Ti₂CoAl₃ (space group P4̄m2) was studied in r²SCAN, where its unit cell volume (Z = 2) equals 177.6 Å³.

Li2TlIn (space group F-43m) was studied in r²SCAN, where its unit cell volume (Z = 4) equals 331.4 Å³.

Within SevenNet-l3i5 (machine-learned potential), TiCd2 (space group P63/mmc) is found to have a unit cell volume of 253.2 Å³, a number of formula units Z of 4 and a volume per atom of 21.10 Å³.

kesterite-type copper magnesium tin sulfide was studied in PET-MAD-S 1.6 (machine-learned potential), where its unit cell volume (16 atoms) equals 330.1 Å³.

Ru₂Ga₅Ge (space group Pnnm) was studied in GGA-PBEsol, where its unit cell volume equals 277.0 Å³, its number of atoms in the cell equals 16 and its volume per atom equals 17.31 Å³.

Rb₂YBiS₄ (space group R3̄m) was studied in r²SCAN+rVV10, where its unit cell volume (hexagonal axes, 24 atoms) equals 663.4 Å³.

V2PdZn (space group P4/mmm) was studied in GGA-PBEsol, where its unit cell volume equals 53.24 Å³, its number of atoms in the cell equals 4 and its volume per atom equals 13.31 Å³.

Sn₆TeSe (space group Pmm2) was studied in DFT-LDA, where its unit cell volume equals 436.6 Å³ and its number of atoms in the cell equals 16.

InAlO₃ (space group R3m) was studied in GGA-PBE, where its unit cell volume (hexagonal axes, 15 atoms) equals 168.5 Å³.

Within GGA-PBEsol, LaO₂ (space group C2/m) is found to have a unit cell volume of 180.8 Å³ and a number of atoms in the cell of 12.

CdMg₂N₂ (space group P3̄m1) was studied in MS2, where its unit cell volume equals 62.97 Å³ and its number of atoms in the cell equals 5.

Within mBEEF, SrGaAlS4 (space group P4/nbm) is found to have a unit cell volume (Z = 2) of 335.7 Å³.